{"formula": "Ag4Au7Ge", "sg": "P-1", "xc": "DFT-r2SCAN", "average volume per atom [Å³ per atom]": 18.1}
{"formula": "NaZnPO4", "sg": "P21/c", "case": "lithium incorporated on the zinc sublattice", "xc": "r2SCAN with HSE06 band edges", "remark": "further charges may be stable", "zero-phonon line for electron capture in charge state 0 [eV]": 3.90, "reorganization energy for electron capture by the q = 0 defect [eV]": 1.42, "average phonon energy ⟨ħω⟩ for electron trapping at a defect of charge 0 [meV]": 82, "lower limit of the Huang-Rhys parameter for electron capture at q = 0": 17.3, "classical NMP barrier (e⁻ capture, initial charge state 0) [eV]": 1.08, "vertical emission energy for radiative electron capture by the 0 state [eV]": 2.48}
{"formula": "Sc2Te3", "sg": "P21/m", "case": "300 K", "xc": "r2SCAN+rVV10", "grain-interior phonon thermal conductivity parallel to a at 100 nm grain size [W m-1 K-1]": 1.5, "intragranular κ_lat along the b axis (grain size 100 nm) [W m-1 K-1]": 3.3, "lattice contribution to the thermal conductivity along c within one grain of size 100 nm [W m-1 K-1]": 1.4}
{"formula": "SnCd4Se2Te3", "sg": "R3m", "xc": "DFT-PBEsol", "volumetric mass density [g/cc]": 7.141, "average nearest-neighbor distance [Å]": 2.919, "a-axis lattice constant [Å]": 4.175, "lattice constant c [Å]": 51.24, "average Cd-site bond length (6 nearest neighbors) [Å]": 2.930}